formula & symmetry & functional & result & measured \\
\hline
EuAl2Si2 & P-3m1 & r2SCAN & shear modulus of elasticity 44.9 GPa; Young modulus 110 GPa; Poisson ratio 0.22; volumetric mass density 4.06 g/cm3; bulk modulus B 64.2 GPa; universal anisotropy index A^U 0.34 & - \\
ZnCo(PO4)(OH) & P-1 & r²SCAN+U & shear modulus of elasticity 31.1 GPa; Young modulus 79.3 GPa; Poisson ratio 0.27; volumetric mass density 3.70 g/cm3; bulk modulus B 53.9 GPa; universal anisotropy index A^U 1.0 & - \\
Y3PtIn5 & P-62m & r2SCAN & shear modulus of elasticity 48.9 GPa; Young modulus 121 GPa; Poisson ratio 0.24; volumetric mass density 7.95 g/cm3; bulk modulus B 78.3 GPa; universal anisotropy index A^U 0.25 & - \\
Cd2UO5 & C2/c & r2SCAN & shear modulus of elasticity 26 GPa; Young modulus 71 GPa & - \\
CrZrO4 & P1 & r²SCAN+U & shear modulus of elasticity 80.9 GPa; Young modulus 215 GPa; Poisson ratio 0.33; volumetric mass density 5.16 g/cm3; bulk modulus B 206 GPa; universal anisotropy index A^U 0.24 & - \\
ScZn12 & I4/mmm & r2SCAN & shear modulus of elasticity 58.1 GPa; Young modulus 146 GPa; Poisson ratio 0.25; volumetric mass density 7.22 g/cm3; bulk modulus B 97.3 GPa; universal anisotropy index A^U 0.18 & - \\
La4NiS7 & C2/m & r2SCAN & shear modulus of elasticity 25.5 GPa; Young modulus 67.5 GPa; Poisson ratio 0.32; volumetric mass density 4.71 g/cm3; bulk modulus B 62.0 GPa; universal anisotropy index A^U 1.7 & - \\
YAlIrO6 & P-31c & r2SCAN & shear modulus of elasticity 77.1 GPa; Young modulus 201 GPa; Poisson ratio 0.30; volumetric mass density 6.35 g/cm3; bulk modulus B 165 GPa; universal anisotropy index A^U 0.54 & - \\
Cs8Ga27As19 & R3 & r²SCAN+rVV10 & shear modulus of elasticity 41 GPa; Young modulus 98 GPa & - \\
V3C2 & Cmcm & PBEsol & shear modulus of elasticity 178 GPa; Young modulus 444 GPa & - \\
NiAlO2 & P21/m & r²SCAN+U & shear modulus of elasticity 91 GPa; Young modulus 232 GPa & - \\
CrPd2Au6 & C2/m & r2SCAN & shear modulus of elasticity 35.7 GPa; Young modulus 99.3 GPa; Poisson ratio 0.39; volumetric mass density 16 g/cm3; bulk modulus B 154 GPa; universal anisotropy index A^U 0.75 & - \\
Ti2V4O9 & P-3c1 & r²SCAN+U & shear modulus of elasticity 96 GPa; Young modulus 250 GPa & - \\
Mn2TiO6 & P42/mnm & r²SCAN+U & shear modulus of elasticity 123 GPa; Young modulus 314 GPa & - \\
SrSnSe2 & Pmc21 & r²SCAN+rVV10 & shear modulus of elasticity 23.5 GPa; Young modulus 58.6 GPa; Poisson ratio 0.25; volumetric mass density 5.44 g/cm3; bulk modulus B 38.0 GPa; universal anisotropy index A^U 1.3 & - \\
C6H4BO2Cl & C2/c & r²SCAN+rVV10 & shear modulus of elasticity 4.5 GPa; Young modulus 12.0 GPa; Poisson ratio 0.33; volumetric mass density 1.67 g/cm3; bulk modulus B 11.0 GPa; universal anisotropy index A^U 10 & - \\
Ca3AsP2 & P-62m & r²SCAN+rVV10 & shear modulus of elasticity 34.8 GPa; Young modulus 86.3 GPa; Poisson ratio 0.24; volumetric mass density 2.89 g/cm3; bulk modulus B 55.5 GPa; universal anisotropy index A^U 0.07 & - \\
Tl2CoBr4 & P21/m & r²SCAN+U+rVV10 & shear modulus of elasticity 4.8 GPa; Young modulus 13.2 GPa; Poisson ratio 0.37; volumetric mass density 5.88 g/cm3; bulk modulus B 17.0 GPa; universal anisotropy index A^U 9.7 & - \\
NiAgIn2 & Imm2 & r2SCAN & shear modulus of elasticity 32.4 GPa; Young modulus 85.7 GPa; Poisson ratio 0.32; volumetric mass density 8.74 g/cm3; bulk modulus B 73.1 GPa; universal anisotropy index A^U 1.3 & - \\
ZnGeSe2 & P3m1 & r²SCAN+rVV10 & shear modulus of elasticity 26.6 GPa; Young modulus 68.1 GPa; Poisson ratio 0.28; volumetric mass density 5.31 g/cm3; bulk modulus B 51.1 GPa; universal anisotropy index A^U 0.88 & - \\
Nb3S5 & P1 & r2SCAN & shear modulus of elasticity 62.7 GPa; Young modulus 153 GPa; Poisson ratio 0.22; volumetric mass density 4.95 g/cm3; bulk modulus B 86.3 GPa; universal anisotropy index A^U 0.29 & - \\
HfTi8 & I4/mmm & r2SCAN & shear modulus of elasticity 40.3 GPa; Young modulus 108 GPa; Poisson ratio 0.34; volumetric mass density 5.78 g/cm3; bulk modulus B 110 GPa; universal anisotropy index A^U 2.1 & - \\
CsAg2TaTe4 & Ama2 & r2SCAN & shear modulus of elasticity 5 GPa; Young modulus 14 GPa & - \\
YTiFe4 & F-43m & r2SCAN & shear modulus of elasticity 66.9 GPa; Young modulus 169 GPa; Poisson ratio 0.26; volumetric mass density 6.61 g/cm3; bulk modulus B 119 GPa; universal anisotropy index A^U 0.09 & - \\
YMg3Rh & P21/m & r2SCAN & shear modulus of elasticity 20.9 GPa; Young modulus 55.6 GPa; Poisson ratio 0.33; volumetric mass density 4.03 g/cm3; bulk modulus B 55.8 GPa; universal anisotropy index A^U 3.9 & - \\
Sr2AuZn4Ga3 & P-4m2 & r2SCAN & shear modulus of elasticity 25.6 GPa; Young modulus 67.5 GPa; Poisson ratio 0.32; volumetric mass density 6.85 g/cm3; bulk modulus B 61.1 GPa; universal anisotropy index A^U 0.61 & - \\
Sc8AsSe3S4 & R-3m & r2SCAN & shear modulus of elasticity 55.6 GPa; Young modulus 140 GPa; Poisson ratio 0.26; volumetric mass density 4.36 g/cm3; bulk modulus B 95.8 GPa; universal anisotropy index A^U 1.0 & - \\
La8Ir5Pd & I-4 & r2SCAN & shear modulus of elasticity 18.6 GPa; Young modulus 51.2 GPa; Poisson ratio 0.37; volumetric mass density 9.84 g/cm3; bulk modulus B 68.0 GPa; universal anisotropy index A^U 0.91 & - \\
Mg8V5O16 & P1 & r2SCAN & shear modulus of elasticity 90 GPa; Young modulus 228 GPa & - \\
Ti2CS MAX phase & - & r2SCAN & shear modulus of elasticity 141 GPa; Young modulus 339 GPa & shear modulus = 128 GPa (hexagonal MAX phase, polycrystal, 298 K, sound velocities), Young's modulus = 290 GPa (211 MAX phase) \\
TaNb4Ga3 & I4/mcm & r2SCAN & shear modulus of elasticity 89.5 GPa; Young modulus 230 GPa; Poisson ratio 0.29; volumetric mass density 9.40 g/cm3; bulk modulus B 179 GPa; universal anisotropy index A^U 0.56 & - \\
Sc2ZrTi2N6 & Cmcm & r2SCAN & shear modulus of elasticity 147 GPa; Young modulus 358 GPa & - \\